First-principles data

Calculations on CsRbPtSe2 (Imm2) with r2SCAN+rVV10 yield an effective mass of holes in the a direction of 0.91 m₀, a hole effective mass along the b axis of 0.94 m₀ and a hole eff. mass (c direction) of 2.8 m₀.

With r2SCAN, we obtain for Cu2In2SiS6 (Cc) a K_0 of 48 GPa.

Calculations on LiNbO3-type ZnTiO3 with r2SCAN yield a lowest optical phonon frequency at Γ (imaginary shown as negative) of 127.2 1/cm, a lattice thermal conductivity at 300 K, averaged over x, y and z of 5.279 W/mK, a basal-plane (⊥ c) lattice thermal conductivity at T = 300 K of 5.109 W/mK, a c-axis lattice thermal conductivity at 300 K of 5.618 W/mK and a directionally averaged lattice thermal conductivity at 300 K without isotope scattering of 5.317 W/mK.

With r2SCAN, we obtain for HfTa2N4H2 (P-3m1) a density of 11.14 g/cm^3, a decomposition energy (negative if stable) of 48 meV atom⁻¹ and a cohesive energy (E_coh) of 6.26 eV per atom.

With r2SCAN, we obtain for Sc4CoNi3 (P4/mmm) a magnetic moment per atom of 0.00 Bohr magnetons per atom.

Calculations on ScInS2 (P63/mmc) (+1% biaxial strain in the (10-10) plane) with MGGAC yield a calculated direct gap E_g,dir of 1.812 eV.

With r2SCAN+rVV10, we obtain for Mn2CrTiTe6 (R3) a magnitude of the Mn spin magnetic moment with spin-orbit coupling of 4.13 μB, a magnitude of the Cr spin magnetic moment with spin-orbit coupling of 3.35 μB, a magnitude of the Ti spin magnetic moment with spin-orbit coupling of 0.77 μB and a total spin moment (SOC included) of 12.13 μB per formula unit.

With r2SCAN, we obtain for WNi12In3 (P4/mmm) a N(E_F) including spin-orbit coupling of 0.42 per eV per atom.